Simulation summary

With EAM (force field), we obtain for ZrAu2Al (Fm-3m) a volume of the conventional unit cell (Z = 4) of 310.6 Å³.

With MACE-MPA-0 (machine-learned potential), we obtain for Ca3VCAs2 (P-6m2) a volume of the conventional unit cell of 153.1 Å³, a number of atoms in the cell of 7 and a volume per atom of 21.87 Å³.

Calculations on TiW2Ga2B4 (Immm) with r2SCAN meta-GGA yield a volume of the conventional unit cell (Z = 2) of 189.7 Å³.

Calculations on Cd4ZnS3Se2 (Cm) with r2SCAN meta-GGA yield a volume of the conventional unit cell of 507.3 Å³, a number of formula units Z of 2 and a volume per atom of 25.36 Å³.